First-principles data

- monoclinic WMoO$_{6}$ [Pm, monoclinic], nanosheet, 1 layer: r²SCAN+rVV10 energy of cleavage 0.43 J/m2
- orthorhombic TaAlGe [F222, orthorhombic]: r2SCAN meta-GGA K$_{0}$ 158 GPa
- Pt (100) (Fm$\bar{3}$m)/TiC (100) (Fm$\bar{3}$m) interface: r²SCAN+rVV10 work of interfacial separation 3.61 J/m2, minimum distance across the interface d$_{min}$ 2.11 Å, contact potential difference Φ(film) − Φ(substrate) 1.23 eV
- tetragonal Y$_{3}$Pd$_{2}$In [P4/mmm, tetragonal]: r2SCAN meta-GGA perceptual lightness L* 76, CIELAB red-green coordinate a* -3, b* value 10, CIELAB chroma C* 10
- tetragonal LaCuP$_{2}$ [I$\bar{4}$m2, tetragonal]: DFT (PBEsol) lowest zone-center optical phonon frequency (negative if imaginary) 92.65 cm-1
- orthorhombic YAlO$_{3}$ [Pnma, orthorhombic], Vac$_{O}$, site 4c at 0.48 0.25 0.58: HSE06 hybrid DFT (remark: further charges may be stable) ZPL (e⁻ capture at q = +2) 3.94 eV, Franck-Condon shift d$_{FC}$ for capture of an electron by a center of charge +2 1.27 eV, mean phonon energy E$_{ph}$ for capture of an electron by the +2 charge state 64 meV, lower limit on the Huang–Rhys factor for electron capture by a center of charge +2 19.8, classical NMP barrier (e⁻ capture, initial charge state +2) 1.40 eV, luminescence peak if a centre of charge +2 captures an electron radiatively 2.67 eV
- orthorhombic Ag$_{2}$MgScF$_{7}$ [Imm2, orthorhombic]: r2SCAN meta-GGA electron effective mass along a 0.60 m_e, m$_{e}$* along b 0.62 m_e, m$_{e}$*[001] 0.63 m_e
- rhombohedral Mo$_{2}$C [R$\bar{3}$m, rhombohedral]: r2SCAN meta-GGA position of the reflectivity dip 550 nm, reflectivity at the dip 45 %
- monoclinic Ca$_{2}$Au$_{2}$InAl$_{3}$(010) [Cm, monoclinic], outermost layer Ca$_{2}$Au$_{2}$InAl$_{3}$, subsurface Ca$_{2}$Au$_{2}$InAl$_{3}$: r2SCAN meta-GGA displacement of surface calcium atoms away from the middle of the slab 0.11 Å, displacement of surface gold atoms away from the middle of the slab -0.12 Å, displacement of surface indium atoms away from the middle of the slab 0.22 Å, displacement of surface aluminum atoms away from the middle of the slab 0.00 Å
- Pnnm CuSe2(010) on C2/c Ta2O5(100): r²SCAN+rVV10 (remark: this method failed a lab check: work of separation) work of interfacial separation 0.52 J/m2
- tetragonal CaCu$_{2}$Al$_{2}$ [P4/nmm, tetragonal]: r2SCAN meta-GGA mean Bader basin volume V$_{Bader}$ of Ca 13.9 Å3, mean Bader basin volume V$_{Bader}$ of Cu 24.7 Å3, mean Bader basin volume V$_{Bader}$ of Al 12.8 Å3
- tetragonal Ta$_{4}$Mo [I4/mmm, tetragonal]: r2SCAN meta-GGA DOS(E$_{F}$) (with SOC) 1.09 per eV per atom